Computed values

PdFe2Hf3 in P4/mmm
functional: r²SCAN
calculated band gap with spin-orbit coupling: 0.00 eV

In7BiSe20 in Cm
functional: HSE06
calculated band gap with spin-orbit coupling: 1.41 eV

InLa5Te4 in I4/m
functional: HSE06
calculated band gap with spin-orbit coupling: 0.00 eV

InPt2Tb in P63/mmc
functional: r²SCAN
remark: 4f levels left out
calculated band gap with spin-orbit coupling: 0.00 eV

Pd2CoTe6 in C2/m
functional: r2SCAN+rVV10
calculated band gap with spin-orbit coupling: 0.00 eV

Al8In8Ag16Se31S in P1
functional: HSEsol
calculated band gap with spin-orbit coupling: 1.48 eV
density: 5.45 g/cm³
energy above competing phases: 3 meV/atom

Hf2Ag3In2 in C2/m
functional: r²SCAN
calculated band gap with spin-orbit coupling: 0.00 eV

CrW6V in Cmmm
functional: r²SCAN
calculated band gap with spin-orbit coupling: 0.00 eV

In4Se in I4/m
functional: HSE06
calculated band gap with spin-orbit coupling: 0.00 eV

Ce5Sn3 in I4/mcm
functional: r²SCAN
calculated band gap with spin-orbit coupling: 0.00 eV

Y7Ru2Te2 in Imm2
functional: r²SCAN
calculated band gap with spin-orbit coupling: 0.00 eV

In2Pt2PdZr3Mg in Amm2
functional: r²SCAN
calculated band gap with spin-orbit coupling: 0.00 eV

AuPdZrSc in F-43m
functional: r²SCAN
calculated band gap with spin-orbit coupling: 0.00 eV

GeSi7C8 in P3m1
functional: HSE06
calculated band gap with spin-orbit coupling: 3.16 eV

La2MgIr3Ge4 in P-4m2
functional: r²SCAN
calculated band gap with spin-orbit coupling: 0.00 eV

V3CSb in Cmcm
functional: r²SCAN
calculated band gap with spin-orbit coupling: 0.00 eV